First-principles data

- Fe3Rh3Pd2 in Immm: r²SCAN net magnetic moment μ 1.76 μB per atom
- Ca2Ir4GeP3 in P-4m2: r²SCAN V/N 16.4 Å³/atom
- CaSeO3·6H2O in R3: r2SCAN + spin-orbit coupling hole-band spin splitting 1 meV, conduction-band spin splitting 39 meV, CB spin-splitting coefficient α 0.14 eV Å
- NiSbTe in P3m1: optB88-vdW compression modulus 48 GPa